r²SCAN+SOC gives holes in C3H10CaCl2N2O4 (P-1) (remark: The holes are so heavy that they may hop rather than move in bands, which the calculation assumes) a thermopower at 900 K for a doping level of 1e+18 cm⁻³ of 820 uV/K, a thermopower at 900 K for a doping level of 1e+19 cm⁻³ of 622 uV/K, a thermopower at 900 K for a doping level of 1e+20 cm⁻³ of 423 uV/K and a thermopower at 900 K for a doping level of 1e+21 cm⁻³ of 225 uV/K.
r²SCAN+U gives Ca2NbWO6 (P21/c) a largest local spin moment inside an integration sphere of 1.38 μ_B, an avg. spin splitting (VBM − 1 eV to VBM) of 0.029 eV, a splitting between spin-up and spin-down bands averaged over the bottom 1 eV of empty states of 0.028 eV and an energy of the lowest competing magnetic order relative to the lowest altermagnetic order of 0.1 meV per magnetic atom.
r²SCAN+rVV10 gives a ZrN (100) [Fm-3m]/LaMg2 (100) [Fd-3m] junction a separation work of 1.75 J/m^2, a shortest interatomic distance across the interface of 2.24 Å and a work function difference (ZrN minus LaMg2) of -1.36 eV.
DFT (r2SCAN) gives orthorhombic Y4CoPd3 (Pmm2, no. 25) a density of states at the Fermi level of 0.65 per eV per atom.
DFT-PBEsol predicts that tetragonal RuIrGeSi (P4mm, no. 99) has a lowest zone-centre optic mode frequency (negative when imaginary) of 52.03 cm⁻¹.
r²SCAN+U predicts that trigonal AgCoIrF6 (P-31c, no. 163) has a fluorine electric field gradient (V_zz) of 12.9 ×10²¹ V/m² and a F-site field-gradient asymmetry parameter of 0.79.
DFT (r2SCAN) predicts that ScOsGe2 (Pbam) has a Fermi-level DOS projected onto Sc 3d orbitals (per eV per Sc atom) of 0.42, a Fermi-level DOS projected onto Os 5d orbitals (per eV per Os atom) of 0.59, a Fermi-level DOS projected onto Ge 4s orbitals (per eV per Ge atom) of 0.020 and a Fermi-level DOS projected onto Ge 4p orbitals (per eV per Ge atom) of 0.16.
DFT (r2SCAN) gives orthorhombic Zr2RhSi (Pmc21, no. 26) a free-carrier plasma frequency of 2.76 eV, a root-mean-square Fermi velocity of 2.59 ×10⁵ m/s, an interconnect figure of merit ρλ of 19.0 ×10⁻¹⁶ Ω m², a lowest plasma frequency ω_p of 1.95 eV, an ω_p,max of 3.38 eV and a best-axis ρλ of 14.4 ×10⁻¹⁶ Ω m².